| Crystal | Symmetry | System | Theory | Remark | Result |
|---|---|---|---|---|---|
| hexagonal Cu2 Ga2 Sc1 Zr1 | P6̄m2 | - | PBEsol | - | resistivity times mean free path, ρλ (in the basal plane) 18.91 10⁻¹⁶ Ω m²; resistivity times mean free path, ρλ (along c) 8.804 10⁻¹⁶ Ω m²; Poisson's ratio (Hill average) 0.266; longitudinal speed of sound in a polycrystal 5.354 km/s; transverse speed of sound in a polycrystal 3.022 km/s; elastic Debye temperature 396.3 K |
| FrLiSO4 | Pnma | - | r2SCAN | - | energy above hull 0.0 meV/atom; density 4.64 g/cm³; formation energy with spin-orbit coupling -2.037 eV/atom |
| tetragonal Ca2 F8 Zr1 | I4̄2m | - | r2SCAN | - | energy above hull 35 meV/atom; cohesive energy 5.68 eV/atom; density 3.54 g/cm³ |
| cubic F6 In1 Rb2 W1 | Fm3̄m | - | HSE06 | - | computed least direct gap 3.14 eV |
| BaSO4 | Pnma | holes | HSE06 + SOC | The holes are so heavy that they may hop rather than move in bands, which the calculation assumes | Seebeck coefficient at 300 K (doping 1e+18 per cm³) 770 μV/K; Seebeck coefficient at 300 K (doping 1e+19 per cm³) 572 μV/K; Seebeck coefficient at 300 K (doping 1e+20 per cm³) 375 μV/K; Seebeck coefficient at 300 K (doping 1e+21 per cm³) 187 μV/K |
| monoclinic Hf1 Mg2 O4 | C2/m | Al_Hf center | r2SCAN with HSE06 band edges | further charges may be stable | emission width at 300 K (electron capture at charge 0) 0.78 eV |
| trigonal Al3 As1 N2 | P3m1 | neutral Liᵢ center, 36-atom cell, from the pure elements | rev-vdW-DF2 | doubtful: it includes the strain energy of another functional's geometry | formation energy 0.14 eV |
| SnGe2Se3 | P21/m | - | r2SCAN+rVV10 | - | hole mass (at 4° from a) 0.83 m_e; hole mass (across that direction) 0.16 m_e |
| triclinic C₁₂H₈Br₂CuN₄Se₂ | P1̄ | - | r2SCAN+rVV10 | - | field gradient Vzz (Cu) -6.41 ×10²¹ V/m²; field gradient's asymmetry (Cu) 0.15; quadrupole coupling size (Cu) 34.1 MHz; highest NQR line (Cu) 17.1 MHz |
| tetragonal In2 Pt7 Y1 | I4/mmm | - | r2SCAN | - | bulk modulus 157 GPa |
| cubic F6 Ge1 Sr1 | Fm3̄m | - | HSE06+BSE | - | binding energy of the lowest direct exciton 3.216 eV; energy of the lowest bright exciton 6.417 eV; refractive index at 589 nm with excitons 1.418 |
| (100)-oriented tetragonal Ag1 Bi1 S1 Te1 surface | P4/nmm | 11.7 Å film | r2SCAN | doubtful | work function 4.95 eV |
| trigonal N5 Ta1 W2 | P31m | - | r2SCAN | - | density 12.12 g/cm³; energy above competing phases 79 meV/atom; cohesive energy 6.68 eV/atom |
| orthorhombic In1 Sb1 Te3 | Cmc2₁ | - | r2SCAN+D3(BJ)-ATM | - | volume 32.8 Å³/atom |
| orthorhombic Cd1 Fe9 Zn2 | Cmmm | - | rev-vdW-DF2 | doubtful | density of states within about 0.4 eV of the Fermi level 1.064 states/eV per atom; spin polarisation near the Fermi level -1.27 %; largest spin moment on one atom 1.751 μB |
| Mg2Co5B4 | Fmmm | - | r2SCAN | - | computed band gap 0.00 eV |
| orthorhombic Al8 Ba3 Mg3 | Immm | - | r2SCAN | - | electrons per atom (filled shells, Ba 5p) 5.9; band centre from the Fermi level (filled shells, Ba 5p) -13.45 eV; electrons per atom (filled shells, Al 3p) 2.6; band centre from the Fermi level (filled shells, Al 3p) -2.32 eV |
| CaVBr4 | C2/m | - | r2SCAN+U+rVV10 | - | quadrupole coupling size (V) 1.02 MHz; highest NQR line (V) 0.207 MHz |
| cubic Ge3 Mn1 Ni4 | Im3̄m | - | optB86b-vdW | not the ground state | formation energy -0.14 eV/atom |
| non-crystalline Ge38Se33As29 | - | - | r2SCAN+rVV10 | a learned potential made the glass | density 4.75 g/cm³ |
| monoclinic Cr1 Se4 Te1 | C2/m | at 300 K | r2SCAN+rVV10 | - | median speed (heat carriers along the best direction) 1.9 km/s; median lifetime (heat carriers along the best direction) 17 ps |
| K3In3RhO8 | R-3m | - | r2SCAN + SOC | - | magnetic anisotropy constant -2.68 MJ/m³; magnetic anisotropy energy -3.7 meV per magnetic atom; spin magnetisation 0.05 T |
| RbGdW2O8 | C2/c | at 300 K | r2SCAN | - | frequency below which heat is carried in 100 nm grains (50%) 60 cm-1; frequency below which heat is carried in 100 nm grains (90%) 346 cm-1 |
| triclinic Fe1 Mg1 O6 Sn2 | P1 | at 300 K | r2SCAN+U | - | cubic forces at classical thermal displacements percent of harmonic 15; four phonon percent of heat carrying phonons scattering 4; tunnelling percent of conductivity 3 |